| compound | space group | functional | remark | result |
|---|---|---|---|---|
| rhombohedral gallium(III) phosphide | R-3m | r²SCAN | - | unit cell volume (hexagonal axes, 12 atoms) 243.8 Å³ |
| tetragonal AgTe2Se | I4/mmm | WC | - | unit cell volume 204.7 Å³; number of formula units Z 2 |
| YCd4SbS4 | P4/mmm | MACE-MPA-0 (machine-learned potential) | - | unit cell volume (Z = 1) 257.4 Å³ |
| NaCl-type yttrium antimonide | - | HSE06 | - | unit cell volume 237.0 Å³; number of atoms in the cell 8 |
| tetragonal YGeTe | P4/nmm | TM | - | unit cell volume (6 atoms) 146.7 Å³ |
| tetragonal NbPd6Ag | P4/mmm | r²SCAN | - | unit cell volume 123.0 Å³; number of formula units Z 1 |
| triclinic SrCa7Ni4 | P1 | r²SCAN | - | unit cell volume (12 atoms) 358.8 Å³; volume per atom 29.90 Å³ |
| orthorhombic Pd2Cu | Immm | r²SCAN | - | unit cell volume 83.40 Å³; number of formula units Z 2 |
| rhombohedral MgPbSe2 | R-3m | LDA | - | unit cell volume (hexagonal axes) 289.5 Å³; number of atoms in the cell 12 |
| cubic Ca3AsBr3 | Pm-3m | LDA | - | unit cell volume 192.5 Å³; number of atoms in the cell 7 |
| monoclinic LiAuO2 | C2/m | PBEsol+D3(BJ) | - | unit cell volume 85.47 Å³; number of formula units Z 2 |
| trigonal MgLaNi2Ge2 | P-3m1 | PBEsol | - | unit cell volume 103.5 Å³; number of atoms in the cell 6 |
| orthorhombic Hf2TaN3 | Immm | HSE03+SOC | - | unit cell volume (12 atoms) 134.3 Å³ |
| ZnCdPb2O4 | P4mm | r²SCAN+rVV10 | - | unit cell volume (8 atoms) 127.3 Å³ |
| monoclinic CuGa2Si2N5 | Cc | r²SCAN | - | unit cell volume (40 atoms) 415.6 Å³ |
| monoclinic Fe3Rh4 | C2/m | r²SCAN | - | unit cell volume 189.0 Å³; number of atoms in the cell 14; volume per atom 13.50 Å³ |
| hexagonal manganese(II) sulfide | P63/mmc | LDA | not the ground state | unit cell volume (4 atoms) 48.44 Å³ |
| cubic RaSeO3 | Pm-3m | r²SCAN+rVV10 | - | unit cell volume (5 atoms) 70.65 Å³ |
| CaRhN | P42/mmc | HSE06 | - | unit cell volume 97.73 Å³; number of atoms in the cell 6 |
| tetragonal SrCa2NSb | P4/mmm | PBEsol | - | unit cell volume (Z = 1) 119.2 Å³ |
| hexagonal Sc2Y | P6/mmm | OFR2 | - | unit cell volume (3 atoms) 80.22 Å³ |
| trigonal Sr2NiPtO6 | P-3m1 | LDA+U | - | unit cell volume 124.4 Å³; number of formula units Z 1; volume per atom 12.44 Å³ |
| BaAgBi | P63/mmc | PBEsol | - | unit cell volume 191.6 Å³; number of formula units Z 2 |
| cubic BaSrTiGeO6 | F-43m | r²SCAN | - | unit cell volume 476.0 Å³; number of atoms in the cell 40; volume per atom 11.90 Å³ |
| orthorhombic divanadium pentasulfide | Pmmn | PBE | - | unit cell volume (14 atoms) 397.5 Å³; volume per atom 28.40 Å³ |
| orthorhombic K2PtTe2 | Immm | r²SCAN | - | unit cell volume 326.8 Å³; number of formula units Z 2 |
| Ba2HfTiSe6 | Pmm2 | PBE | - | unit cell volume 277.5 Å³; number of formula units Z 1 |
| orthorhombic Y2SbTe | Imma | r²SCAN | - | unit cell volume (Z = 8) 948.8 Å³ |
| hexagonal molybdenum monoarsenide | P63/mmc | SevenNet-0 (machine-learned potential) | - | unit cell volume (Z = 2) 65.98 Å³ |
| cubic Rb2SeI6 | Fm-3m | PET-MAD-S 1.6 (machine-learned potential) | - | unit cell volume (Z = 4) 1505 Å³; volume per atom 41.80 Å³ |
| rhombohedral TiSiC2 | R3m | rev-vdW-DF2 | - | unit cell volume (hexagonal axes, 12 atoms) 141.5 Å³ |
| CdI2-type silicon disulfide | P-3m1 | vdW-DF3-opt2 | - | unit cell volume 54.43 Å³; number of atoms in the cell 3 |